Calculated properties

## Sn8TeSe7 (Cm)
SOGGA results
remark: doubtful: it includes the strain energy of another functional's geometry
enthalpy of formation: -0.41 eV/atom

## FePt4Ni4 (I4/mmm)
DFT-r2SCAN results
incompressibility: 233 GPa

## Pt₅Os₄ (No. 139)
DFT-PBEsol results
volume: 14.5 Å3/atom

## GaZn₂AgSe₄ (No. 82), carriers: electrons
PBEsol, with HSE06's band energies results
μn from full matrix elements, maximum over axes: 1200 cm²/Vs
basal-plane electron mobility (tetragonal, trigonal or hexagonal crystal): 1200 cm²/Vs
μe ∥ c in a uniaxial crystal: 1100 cm²/Vs
n-type weighted mobility μn(md*/m0)^(3/2): 52 cm²/Vs
electron momentum scattering time: 91 fs
thermopower magnitude at an electron density of 10¹⁸ cm⁻³ from the same model: 200 uV/K